Calculated properties

Within DFT (r2SCAN), orthorhombic NiPt<sub>3</sub>Ga (Cmcm) is found to have a nickel 3d occupation number per atom of 8.7, a centre of gravity of the occupied Ni 3d states with respect to the Fermi energy of -2.04 eV, a platinum 5d occupation number per atom of 9.0, a centre of gravity of the occupied Pt 5d states with respect to the Fermi energy of -3.62 eV, a gallium 4s occupation number per atom of 1.2 and a centre of gravity of the occupied Ga 4s states with respect to the Fermi energy of -7.92 eV.
Mg3Ni20P6 (Fm-3m) was studied in DFT (r2SCAN), where its nickel 3d occupation number per atom equals 8.9, its centre of gravity of the occupied Ni 3d states with respect to the Fermi energy equals -2.19 eV, its phosphorus 3p occupation number per atom equals 3.9 and its centre of gravity of the occupied P 3p states with respect to the Fermi energy equals -6.17 eV.
Within DFT (r2SCAN), hexagonal La<sub>3</sub>Mg<sub>3</sub>IrPd<sub>2</sub> (P-62m) is found to have a lanthanum 5d occupation number per atom of 2.4, a centre of gravity of the occupied La 5d states with respect to the Fermi energy of -2.13 eV, a lanthanum 4f occupation number per atom of 0.2, a centre of gravity of the occupied La 4f states with respect to the Fermi energy of -1.92 eV, an iridium 5d occupation number per atom of 8.5 and a centre of gravity of the occupied Ir 5d states with respect to the Fermi energy of -2.35 eV.
Within r2SCAN+U+rVV10, monoclinic Mn(OH)Br (C2/m) is found to have a manganese 3d occupation number per atom of 5.2, a manganese 3d band centre (filled states only, valence band top at zero) of -2.61 eV, an oxygen 2p occupation number per atom of 5.2, an oxygen 2p band centre (filled states only, valence band top at zero) of -4.19 eV, a hydrogen 1s occupation number per atom of 0.3 and a hydrogen 1s band centre (filled states only, valence band top at zero) of -6.73 eV.
monoclinic PtGeS<sub>4</sub> (P2/m) was studied in r2SCAN+rVV10, where its platinum 5d occupation number per atom equals 8.2, its platinum 5d band centre (filled states only, valence band top at zero) equals -4.20 eV, its germanium 4s occupation number per atom equals 1.3, its germanium 4s band centre (filled states only, valence band top at zero) equals -9.21 eV, its germanium 4p occupation number per atom equals 2.2 and its sulfur 3p occupation number per atom equals 4.4.
C11H15NO4 (P21) was studied in r2SCAN+rVV10, where its nitrogen 2p occupation number per atom equals 3.6 and its nitrogen 2p band centre (filled states only, valence band top at zero) equals -7.29 eV.
Within DFT (r2SCAN), Zr2TiAg (P4/mmm) is found to have a zirconium 4d occupation number per atom of 3.2, a centre of gravity of the occupied Zr 4d states with respect to the Fermi energy of -1.40 eV, a titanium 3d occupation number per atom of 2.8, a centre of gravity of the occupied Ti 3d states with respect to the Fermi energy of -1.17 eV, a silver 4d occupation number per atom of 9.7 and a centre of gravity of the occupied Ag 4d states with respect to the Fermi energy of -5.32 eV.
Ba5LaIn6 (Immm) was studied in DFT (r2SCAN), where its barium 5p occupation number per atom equals 6.0, its centre of gravity of the occupied Ba 5p states with respect to the Fermi energy equals -14.12 eV, its lanthanum 5d occupation number per atom equals 2.2, its centre of gravity of the occupied La 5d states with respect to the Fermi energy equals -1.85 eV, its lanthanum 4f occupation number per atom equals 0.1 and its centre of gravity of the occupied La 4f states with respect to the Fermi energy equals -0.89 eV.
hexagonal LaPd<sub>3</sub>Al<sub>2</sub> (P6/mmm) was studied in DFT (r2SCAN), where its lanthanum 5d occupation number per atom equals 2.1, its centre of gravity of the occupied La 5d states with respect to the Fermi energy equals -2.68 eV, its lanthanum 4f occupation number per atom equals 0.2, its centre of gravity of the occupied La 4f states with respect to the Fermi energy equals -2.27 eV, its palladium 4d occupation number per atom equals 9.3 and its centre of gravity of the occupied Pd 4d states with respect to the Fermi energy equals -3.77 eV.
Within DFT (r2SCAN), trigonal BiZrIrO<sub>6</sub> (P-31c) is found to have a bismuth 6s occupation number per atom of 1.8, a centre of gravity of the occupied Bi 6s states with respect to the Fermi energy of -9.06 eV, a bismuth 6p occupation number per atom of 1.2, a centre of gravity of the occupied Bi 6p states with respect to the Fermi energy of -5.03 eV, a zirconium 4d occupation number per atom of 1.7 and a centre of gravity of the occupied Zr 4d states with respect to the Fermi energy of -4.68 eV.
Within DFT (r2SCAN), hexagonal Sc<sub>3</sub>CuIn<sub>3</sub>Si<sub>2</sub> (P-62m) is found to have an indium 5p occupation number per atom of 2.4, a centre of gravity of the occupied In 5p states with respect to the Fermi energy of -3.85 eV, a silicon 3p occupation number per atom of 3.2 and a centre of gravity of the occupied Si 3p states with respect to the Fermi energy of -3.24 eV.
Within r2SCAN+U, jimboite (Mn<sub>3</sub>(BO<sub>3</sub>)<sub>2</sub>) is found to have a manganese 3d occupation number per atom of 5.2, a manganese 3d band centre (filled states only, valence band top at zero) of -2.43 eV, a boron 2p occupation number per atom of 1.0, a boron 2p band centre (filled states only, valence band top at zero) of -6.06 eV, an oxygen 2p occupation number per atom of 5.1 and an oxygen 2p band centre (filled states only, valence band top at zero) of -4.35 eV.